Simulation summary

- Al₂AuCuSe₄ (I-42m): DFT (r2SCAN) band center ε_4p − E_VBM of occupied Se states -3.98 eV
- La2Rh4PtSb3 (P-4m2): DFT (r2SCAN) interband ε_2 at 3 eV 12, interband ε_2 at 5 eV 8.7
- Ag₂BrCl (Cmmm): DFT-LDA (remark: doubtful: it includes the strain energy of another functional's geometry) ΔE_mix vs. P42/mnm AgCl and P42/mnm AgBr 0.215 meV atom⁻¹
- InAgSr₆ (C2/m), neutral In antisite on the Sr site (In_Sr) (13-fold site), 32-atom cell, from the pure elements: optB88-vdW (remark: doubtful: it includes the strain energy of another functional's geometry) formation enthalpy 0.36 eV
- Li₄Mn₃SbP₄O₁₆ (P1): r2SCAN+U Sb magnetic moment -0.10 μB
- CrIn₃Mg₂S₈ (R-3m): DFT (r2SCAN) volume per atom 21.6 Å3/atom
- MoSi2 (Pnma), (001) surface, 8.4 Å film: DFT (PBEsol) surface energy σ 2.88 J m⁻²
- V₂NaKO₆ (C2/c): DFT (r2SCAN) elastic stiffness constant C46 -2.0 GPa
- Nb2O5 (C2), (001) surface, ending in O over Nb, from the bulk band edges: DFT (r2SCAN) surface electron affinity (EA) 6.65 eV; vs experiment: Nb2O5 (phase not stated): surface electron affinity 4.33 eV
- ZnMgSr₂P₂F₂ (P-4m2), 1 + 1 superlattice: WC formation energy from the elements -2.01 eV/atom
- V₃Fr₃O₈ (P-3m1): r2SCAN+U formation energy from the elements -2.36 eV/atom
- Zn₂MgSr₂ (C2/c): DFT (r2SCAN) elastic stiffness constant C44 12.4 GPa, elastic stiffness constant C55 15.4 GPa, elastic stiffness constant C66 9.8 GPa, elastic stiffness constant C15 -2.3 GPa, elastic stiffness constant C25 -2.5 GPa, elastic stiffness constant C35 4.7 GPa
- Ru₂YLa₃ (C2/m): DFT (r2SCAN) R(450 nm) 48 %, R(550 nm) 48 %, R(633 nm) 47 %, R(650 nm) 47 %
- OsRbCsO₂F₄ (Cm), +3% biaxial strain in the (001) plane: DFT (r2SCAN) ε_s 9.5
- MnAg₅Cl₁₂ (C2/m): r2SCAN+rVV10 current spin polarization 80 %
- TlAuI2Cl2 (C2/c): r2SCAN+rVV10 formation energy from the elements -0.54 eV/atom
- WMnP₂ (P6₃/mmc): DFT (r2SCAN) (remark: doubtful) volume per atom 13.8 Å3/atom
- NASICON-type AgHf₂P₃O₁₂: DFT (r2SCAN) volume per atom 14.2 Å3/atom
- Ta6W2Mo (C2/m): DFT (r2SCAN) principal EFG component V_zz at the W site 2.26 ×10²¹ V/m², electric field gradient asymmetry η at the tungsten nucleus 0.10, principal EFG component V_zz at the Mo site -3.39 ×10²¹ V/m², electric field gradient asymmetry η at the molybdenum nucleus 0.01, magnitude of e²qQ/h at the Mo site 1.80 MHz, highest Mo NQR frequency 0.540 MHz
- SrO₂ (Pnma): DFT (r2SCAN) pressure dependence ∂ν_i/∂P of the highest-frequency vibration 7.4 cm-1/GPa, mode Grüneisen parameter of the highest-frequency phonon 0.59, K_0 70 GPa
- C, N diffusing interstitially, diamond-cubic, neutral charge state, unpaired electrons: 1: CCSD(T) embedded in RPA+ (remark: The program warned of lost_moment) migration energy E_m for 3D transport 1.85 eV
- Ga₄Pt₂Y₃ (C2/m): DFT (r2SCAN) Y 4d partial density of states at the Fermi level per eV per Y atom 0.37, Pt 5d partial density of states at the Fermi level per eV per Pt atom 0.14, Ga 4s partial density of states at the Fermi level per eV per Ga atom 0.016, Ga 4p partial density of states at the Fermi level per eV per Ga atom 0.23
- Gd₂C (R-3m): r2SCAN+rVV10 energy barrier for interlayer sliding 1.82 meV/Å², interlayer slip barrier (harder-to-shear interface if there are two) 1.82 meV/Å²
- Mo₃Se₂S₄ (P-6m2): r2SCAN and r2SCAN+rVV10 (remark: signs depend on the cell's orientation) Pockels coefficient r22 -0.16 pm/V
- K3ZnBr5 (I4/mcm): r2SCAN+rVV10 E_above_hull 7 meV atom⁻¹, E_coh per atom 2.99 eV/atom, density 3.46 g/cm^3
- SnPu₃Na₃S₈ (R-3m): DFT (r2SCAN) resistivity × MFP, worst axis 980 ×10⁻¹⁶ Ω m², current spin polarization 7 %
- Cs₃AsTe₃ (C2/c), (001) facet: r2SCAN+rVV10 (remark: perhaps lowered by a distortion) surface energy σ 0.30 J m⁻²
- FeRhAl2 (P4/mmm): DFT (r2SCAN) principal EFG component V_zz at the Fe site -4.60 ×10²¹ V/m², electric field gradient asymmetry η at the iron nucleus 0.00, principal EFG component V_zz at the Rh site 5.83 ×10²¹ V/m², electric field gradient asymmetry η at the rhodium nucleus 0.00, principal EFG component V_zz at the Al site -0.60 ×10²¹ V/m², electric field gradient asymmetry η at the aluminum nucleus 0.00
- CdLaCsTe₃ (Cmcm): hybrid DFT (HSE06) distance from cadmium to the furthest atom in its first coordination sphere 2.912 Å
- GaZr₂ScC (P4/mmm): DFT (r2SCAN) absorption cross section per unit volume of a small sphere in water from 400 to 700 nm 8.4 μm²/μm³, absorption cross section per unit volume of a small sphere in water from 700 to 1350 nm 3.4 μm²/μm³
- CuAu-I ordered InGaAs2 (P-4m2), C on As's site: hybrid DFT (HSE06) (0/-1) thermodynamic transition level above the valence band edge 0.02 eV, (0/-1) thermodynamic transition level below the conduction band edge 0.68 eV
- AgLaSi (P6₃/mmc): DFT (r2SCAN) principal EFG component V_zz at the La site -1.53 ×10²¹ V/m², electric field gradient asymmetry η at the lanthanum nucleus 0.00, magnitude of e²qQ/h at the La site 7.62 MHz, highest La NQR frequency 1.63 MHz, principal EFG component V_zz at the Ag site 20.2 ×10²¹ V/m², electric field gradient asymmetry η at the silver nucleus 0.00